Calculated properties

compound, space group, system, method, result
cubic Zn4Se3O13, F-43c, -, "a learned potential, harmonic, at constant volume, without any electrons' part, on a structure that the potential relaxed and DFT didn't", "constant-volume heat capacity C_V at 298 K (MLIP, harmonic approximation) 360 J/(mol K)"
hexagonal MoAl5, P6_322, -, PBEsol+DMFT, electronic specific heat coefficient 2.490 mJ/(mol K²)
hexagonal CaZnPb, P6_3mc, -, r2SCAN, energy above the convex hull 0.0 meV per atom; cohesive energy 2.62 eV atom⁻¹; N(E_F) 0.10 per eV per atom; bare Sommerfeld coefficient 0.72 mJ/(mol K²); theoretical density 6.98 g/cm3; DFT+SOC formation energy -0.503 eV atom⁻¹
tetragonal BaAu2Bi2, P4/nmm, -, r2SCAN+rVV10, energy above the convex hull 12 meV per atom; cohesive energy 3.55 eV atom⁻¹; N(E_F) 0.39 per eV per atom; bare Sommerfeld coefficient 4.55 mJ/(mol K²); theoretical density 11.04 g/cm3; DFT+SOC formation energy -0.526 eV atom⁻¹
orthorhombic Zr4TiTaN6, Amm2, +2% (100) biaxial strain, PBEsol+DMFT, electronic specific heat coefficient 9.59 mJ/(mol K²)
LuCuO2, R-3m, -, "r2SCAN, harmonic", "upper-to-lower edge frequency ratio of the lowest phonon band gap (r2SCAN, 1 if no gap) 1.11; zero-point energy (r2SCAN) 55.2 meV per atom; phonon entropy at 298 K calculated with r2SCAN 104.0 J/(mol K)"
monoclinic Mg8AgSn2, C2/m, -, r2SCAN, energy above the convex hull 93 meV per atom; cohesive energy 2.20 eV atom⁻¹; N(E_F) 0.32 per eV per atom; bare Sommerfeld coefficient 8.2 mJ/(mol K²); theoretical density 3.66 g/cm3; DFT+SOC formation energy -0.099 eV atom⁻¹
NiIn2GeO6, R3, -, r2SCAN+U, phonon contribution to the entropy (T = 50 K) 9 J/(mol K); phonon contribution to the entropy (T = 100 K) 40 J/(mol K); phonon contribution to the entropy (T = 200 K) 115 J/(mol K); phonon contribution to the entropy (T = 298 K) 183 J/(mol K); phonon contribution to the entropy (T = 600 K) 333 J/(mol K); phonon contribution to the entropy (T = 1000 K) 454 J/(mol K)
orthorhombic Pb3Cu2O5, Immm, -, PBEsol+DMFT, electronic specific heat coefficient 7.60 mJ/(mol K²)
orthorhombic La3Pd2Ag9, Immm, -, r2SCAN, energy above the convex hull 48 meV per atom; cohesive energy 3.58 eV atom⁻¹; N(E_F) 0.41 per eV per atom; bare Sommerfeld coefficient 13.6 mJ/(mol K²); theoretical density 8.83 g/cm3
monoclinic CrVSe4, P2/m, -, r2SCAN+rVV10, energy above the convex hull 43 meV per atom; cohesive energy 3.99 eV atom⁻¹; N(E_F) 0.49 per eV per atom; bare Sommerfeld coefficient 6.96 mJ/(mol K²); theoretical density 5.65 g/cm3
orthorhombic CaRhZn, Pnma, -, r2SCAN, energy above the convex hull 34 meV per atom; cohesive energy 3.48 eV atom⁻¹; N(E_F) 0.41 per eV per atom; bare Sommerfeld coefficient 2.88 mJ/(mol K²); theoretical density 6.06 g/cm3